With rev-vdW-DF2, we obtain for Pb7Si3C4 in R3m a volume of the unit cell (hexagonal axes) of 987.6 Å³ and a number of formula units Z of 3.
Calculations on Rb2Pd3Se4 in Fddd with r2SCAN+rVV10 yield a volume of the unit cell (Z = 8) of 1888 Å³ and a volume per atom of 26.22 Å³.
Calculations on PrIrBr in P-3m1 with r2SCAN+rVV10 yield a volume of the unit cell of 169.8 Å³ and a number of atoms in the cell of 6.
Calculations on Zn2SnSe4 in P-42m, tetragonal with SOGGA11 yield a volume of the unit cell (7 atoms) of 204.7 Å³.
Calculations on As2S3 in P-1, triclinic with r2SCAN+D3(BJ) yield a volume of the unit cell (20 atoms) of 492.3 Å³.
With MACE-MPA-0 (machine-learned potential), we obtain for TaWMoRu in F-43m, cubic a volume of the unit cell (16 atoms) of 254.2 Å³ and a volume per atom of 15.89 Å³.
Calculations on Cd4TeS3 in P-43m with PBEsol yield a volume of the unit cell of 215.0 Å³ and a number of atoms in the cell of 8.
Calculations on Ba3Ag7In2 in R-3m, rhombohedral with PET-OMat-S (machine-learned potential) yield a volume of the unit cell (hexagonal axes, 36 atoms) of 969.5 Å³ and a volume per atom of 26.93 Å³.